{"compound": "Sc3InAl2N6", "space_group": "P-3m1", "method": "PBEsol", "softest optical mode frequency at q = 0 (negative if unstable) [1/cm]": 92.14, "average high-frequency dielectric constant": 8.363, "mean linear expansion coefficient α at 300 K [ppm/K]": 8.792, "mean Gruneisen parameter ⟨γ⟩ (300 K)": 1.934, "CP(T = 300 K) [J/(mol K)]": 229.9, "third-law entropy at 298.15 K [J/(mol K)]": 204.0}
{"compound": "Sc3GaN", "space_group": "Pm-3m", "method": "PET-OMAD-S (machine-learned potential)", "softest optical mode frequency at q = 0 (negative if unstable) [1/cm]": 151.1, "mean linear expansion coefficient α at 300 K [ppm/K]": 7.290, "mean Gruneisen parameter ⟨γ⟩ (300 K)": 1.140, "CP(T = 300 K) [J/(mol K)]": 108.40, "third-law entropy at 298.15 K [J/(mol K)]": 125.55}
{"compound": "cubic HfZr3CN3", "space_group": "No. 221", "method": "PET-OMAD-S (machine-learned potential)", "softest optical mode frequency at q = 0 (negative if unstable) [1/cm]": 156.9, "mean linear expansion coefficient α at 300 K [ppm/K]": 6.452, "mean Gruneisen parameter ⟨γ⟩ (300 K)": 1.692, "CP(T = 300 K) [J/(mol K)]": 156.16, "third-law entropy at 298.15 K [J/(mol K)]": 151.84}
{"compound": "monoclinic Ba2CaAl2As4", "space_group": "No. 12", "method": "PET-OMAD-S (machine-learned potential)", "softest optical mode frequency at q = 0 (negative if unstable) [1/cm]": 56.16, "mean linear expansion coefficient α at 300 K [ppm/K]": 16.37, "mean Gruneisen parameter ⟨γ⟩ (300 K)": 1.369, "CP(T = 300 K) [J/(mol K)]": 216.18, "third-law entropy at 298.15 K [J/(mol K)]": 330.84}
{"compound": "WC-type NbN", "space_group": "P-6m2", "method": "PET-OMAD-S (machine-learned potential)", "softest optical mode frequency at q = 0 (negative if unstable) [1/cm]": 505.5, "mean linear expansion coefficient α at 300 K [ppm/K]": 5.513, "basal-plane linear expansion coefficient α⊥ at 300 K [ppm/K]": 6.423, "linear expansion coefficient α∥c at 300 K [ppm/K]": 3.695, "mean Gruneisen parameter ⟨γ⟩ (300 K)": 1.658, "CP(T = 300 K) [J/(mol K)]": 37.90, "experiment": "NbN (fcc, Fm-3m): linear thermal expansion coefficient 10.1 10⁻⁶/K; NbN (phase not stated): linear thermal expansion coefficient 10.1 10⁻⁶/K (293 to 543 K), heat capacity 10.41 cal/(mol K) (293 K)"}
{"compound": "L21 TaFe2Al", "method": "PBEsol", "softest optical mode frequency at q = 0 (negative if unstable) [1/cm]": 216.0, "mean linear expansion coefficient α at 300 K [ppm/K]": 6.286, "mean Gruneisen parameter ⟨γ⟩ (300 K)": 1.551, "CP(T = 300 K) [J/(mol K)]": 88.52, "third-law entropy at 298.15 K [J/(mol K)]": 93.44}
{"compound": "cubic BaY3Pd", "space_group": "No. 221", "method": "PBEsol", "softest optical mode frequency at q = 0 (negative if unstable) [1/cm]": 16.86, "mean linear expansion coefficient α at 300 K [ppm/K]": 5.908, "mean Gruneisen parameter ⟨γ⟩ (300 K)": 0.644, "CP(T = 300 K) [J/(mol K)]": 127.40, "third-law entropy at 298.15 K [J/(mol K)]": 250.25}
{"compound": "orthorhombic ordered Ge0.2Si0.8C", "space_group": "No. 44", "method": "PET-OMAD-S (machine-learned potential)", "softest optical mode frequency at q = 0 (negative if unstable) [1/cm]": 186.7, "mean linear expansion coefficient α at 300 K [ppm/K]": 2.540, "mean Gruneisen parameter ⟨γ⟩ (300 K)": 0.701, "CP(T = 300 K) [J/(mol K)]": 28.74, "third-law entropy at 298.15 K [J/(mol K)]": 20.28}
{"compound": "Sc5AlN6", "space_group": "P-3m1", "method": "PET-OMAD-S (machine-learned potential)", "softest optical mode frequency at q = 0 (negative if unstable) [1/cm]": 108.7, "mean linear expansion coefficient α at 300 K [ppm/K]": 9.292, "mean Gruneisen parameter ⟨γ⟩ (300 K)": 1.944, "CP(T = 300 K) [J/(mol K)]": 227.5, "third-law entropy at 298.15 K [J/(mol K)]": 186.4}
{"compound": "α-NaFeO2-type SrHfN2", "method": "r2SCAN", "softest optical mode frequency at q = 0 (negative if unstable) [1/cm]": 89.88, "mean linear expansion coefficient α at 300 K [ppm/K]": 9.657, "basal-plane linear expansion coefficient α⊥ at 300 K [ppm/K]": 10.27, "linear expansion coefficient α∥c at 300 K [ppm/K]": 8.430, "mean Gruneisen parameter ⟨γ⟩ (300 K)": 2.064, "CP(T = 300 K) [J/(mol K)]": 83.44}
{"compound": "BaZrN2", "space_group": "P4/nmm", "method": "PET-OMAD-S (machine-learned potential)", "softest optical mode frequency at q = 0 (negative if unstable) [1/cm]": 69.13, "mean linear expansion coefficient α at 300 K [ppm/K]": 12.65, "mean Gruneisen parameter ⟨γ⟩ (300 K)": 2.025, "CP(T = 300 K) [J/(mol K)]": 84.48, "third-law entropy at 298.15 K [J/(mol K)]": 107.32}
{"compound": "rhombohedral Ca2PCl", "space_group": "No. 166", "method": "PET-OMAD-S (machine-learned potential)", "softest optical mode frequency at q = 0 (negative if unstable) [1/cm]": 93.88, "mean linear expansion coefficient α at 300 K [ppm/K]": 22.64, "basal-plane linear expansion coefficient α⊥ at 300 K [ppm/K]": 21.62, "linear expansion coefficient α∥c at 300 K [ppm/K]": 24.70, "mean Gruneisen parameter ⟨γ⟩ (300 K)": 1.577, "CP(T = 300 K) [J/(mol K)]": 96.44}
{"compound": "tetragonal Nb2Ru", "space_group": "No. 139", "method": "r2SCAN", "softest optical mode frequency at q = 0 (negative if unstable) [1/cm]": 148.3, "mean linear expansion coefficient α at 300 K [ppm/K]": 6.451, "mean Gruneisen parameter ⟨γ⟩ (300 K)": 1.821, "CP(T = 300 K) [J/(mol K)]": 73.05, "third-law entropy at 298.15 K [J/(mol K)]": 98.64}
{"compound": "tetragonal TiPtPd2", "space_group": "No. 123", "method": "r2SCAN", "softest optical mode frequency at q = 0 (negative if unstable) [1/cm]": 119.5, "mean linear expansion coefficient α at 300 K [ppm/K]": 10.09, "mean Gruneisen parameter ⟨γ⟩ (300 K)": 2.488, "CP(T = 300 K) [J/(mol K)]": 98.00, "third-law entropy at 298.15 K [J/(mol K)]": 139.04}
{"compound": "orthorhombic TaMoRuPt", "space_group": "No. 47", "method": "PBEsol", "softest optical mode frequency at q = 0 (negative if unstable) [1/cm]": 116.4, "mean linear expansion coefficient α at 300 K [ppm/K]": 6.959, "mean Gruneisen parameter ⟨γ⟩ (300 K)": 2.277, "CP(T = 300 K) [J/(mol K)]": 98.52, "third-law entropy at 298.15 K [J/(mol K)]": 140.04}
{"compound": "hexagonal HfN", "space_group": "No. 194", "method": "PET-OMAD-S (machine-learned potential)", "softest optical mode frequency at q = 0 (negative if unstable) [1/cm]": 123.8, "mean linear expansion coefficient α at 300 K [ppm/K]": 8.346, "basal-plane linear expansion coefficient α⊥ at 300 K [ppm/K]": 5.330, "linear expansion coefficient α∥c at 300 K [ppm/K]": 14.38, "mean Gruneisen parameter ⟨γ⟩ (300 K)": 2.151, "CP(T = 300 K) [J/(mol K)]": 40.12, "experiment": "HfN (Fm-3m): heat capacity 39.4 J/(mol K) (298.15 K); HfN (cubic B1, Fm-3m): linear thermal expansion coefficient 6.9 10⁻⁶/K (273 to 1273 K); HfN (fcc, Fm-3m): linear thermal expansion coefficient 6.9 10⁻⁶/K"}